r²SCAN predicts that ZrMnGeH (space group P4/nmm, tetragonal) has a unit cell volume (Z = 2) of 102.1 Å³. r²SCAN+D3(BJ) predicts that InSb3S2Se2Te2 (space group Cm) has a cell volume V (Z = 2) of 560.2 Å³ and a volume per atom of 28.01 Å³. r²SCAN gives NiZn₃ intermetallic (space group P6₃/mmc, hexagonal) a unit-cell volume (Z = 2) of 100.6 Å³ and a volume per atom of 12.57 Å³. PBE+U predicts that Pb₂MnB₂O₆ (space group P2₁/c, monoclinic) has a unit cell volume of 306.2 Å³, a number of atoms in the cell of 22 and a volume per atom of 13.92 Å³. BEEF-vdW predicts that CaLaPrZn intermetallic (space group I4/mmm, tetragonal) has a unit cell volume of 543.1 Å³ and a number of formula units Z of 4. MACE-MPA-0 (machine-learned potential) predicts that yttrium indium aluminum oxide (Y₃InAl₄O₁₂) (space group R3, rhombohedral) has a unit cell volume (hexagonal axes) of 689.4 Å³, a number of formula units Z of 3 and a volume per atom of 11.49 Å³. PBEsol predicts that Heusler Rh₂CuSn (space group Fm3̄m, cubic) has a cell volume V of 233.3 Å³ and a number of atoms in the cell of 16. r²SCAN predicts that KVTeO₆ (space group P3̄1c, trigonal) has a unit cell volume of 268.2 Å³ and a number of atoms in the cell of 18. PET-OMat-S (machine-learned potential) predicts that CuGe2 (space group I4/mmm) has a cell volume V of 101.3 Å³ and a number of formula units Z of 2. PBEsol predicts that Ge₃S₂Se (space group Immm, orthorhombic) has a unit-cell volume of 238.1 Å³, a number of formula units Z of 2 and a volume per atom of 19.84 Å³. r²SCAN gives Tl2SnBr6 (space group Fm-3m) a unit cell volume (Z = 4) of 1174 Å³ and a volume per atom of 32.62 Å³. PBEsol predicts that Zr2WAl (space group P4/mmm) has a conventional cell volume (4 atoms) of 74.60 Å³. PET-MAD-S 1.6 (machine-learned potential) predicts that BeK₂SiTeSe₃ (space group P1, triclinic) has a volume of the unit cell (8 atoms) of 222.5 Å³. r²SCAN-L predicts that NiPS₃ (space group C2/m, monoclinic) has a volume of the unit cell of 406.8 Å³, a number of atoms in the cell of 20 and a volume per atom of 20.34 Å³. r²SCAN predicts that LuAu3 (space group Pmmn) has a unit cell volume (Z = 2) of 152.2 Å³. MACE-MPA-0 (machine-learned potential) gives Na₂GeBr₄ (space group Cmmm, orthorhombic) a unit-cell volume of 441.6 Å³ and a number of formula units Z of 2. r²SCAN gives NbGe6 (space group I222) a cell volume V of 2822 Å³ and a number of formula units Z of 20. PBEsol gives wolframite-type ScNbO₄ a unit-cell volume (Z = 2) of 137.7 Å³ and a volume per atom of 11.47 Å³. r²SCAN+D3(BJ)-ATM predicts that Ti2Ru5Ir (space group Amm2) has a unit cell volume (16 atoms) of 223.6 Å³. vdW-DF3-opt1 predicts that VCr intermetallic (space group Imma, orthorhombic) has a unit-cell volume of 95.83 Å³ and a number of formula units Z of 4. r²SCAN predicts that Ir₆Zn₃AlGa₂ intermetallic (space group Immm, orthorhombic) has a volume of the unit cell (Z = 2) of 325.3 Å³. HSE06 predicts that MgScAu₂ intermetallic (space group Fm3̄m, cubic) has a unit cell volume (16 atoms) of 296.3 Å³. LDA gives 3R-MoSSe (space group R3m) a volume of the unit cell (hexagonal axes, Z = 3) of 165.4 Å³. PBEsol gives NaCl-type AlP a cell volume V (Z = 4) of 127.5 Å³. r²SCAN gives calcium yttrium nickel silicide (Ca₄Y₂Ni₁₆Si₇) (space group I4/mmm, tetragonal) a unit cell volume of 799.8 Å³ and a number of atoms in the cell of 58. MACE-MPA-0 (machine-learned potential) predicts that L12 PtNi3 (space group Pm-3m) has a volume of the conventional unit cell (4 atoms) of 48.85 Å³ and a volume per atom of 12.21 Å³. r²SCAN predicts that HfTa₃Nb₄ intermetallic (space group I4/mmm, tetragonal) has a volume of the conventional unit cell of 590.4 Å³, a number of formula units Z of 4 and a volume per atom of 18.45 Å³. r²SCANh predicts that zircon-type LuPO₄ (space group I4₁/amd, tetragonal) has a cell volume of 274.1 Å³ and a number of atoms in the cell of 24. r²SCAN+rVV10 predicts that V₄SiAs₄ (space group Pmmn, orthorhombic) has a volume of the conventional unit cell (18 atoms) of 264.4 Å³. r²SCAN gives scandium aluminum oxide (Sc₃AlO) (space group Pmmm, orthorhombic) a volume of the conventional unit cell of 85.71 Å³, a number of formula units Z of 1 and a volume per atom of 17.14 Å³. PBE+U gives Lu2Mn2BiO7 (space group Cmc21) a unit cell volume (Z = 4) of 637.9 Å³. r²SCAN predicts that Li₃Cu intermetallic (space group Pnma, orthorhombic) has a volume of the unit cell of 271.8 Å³ and a number of atoms in the cell of 16.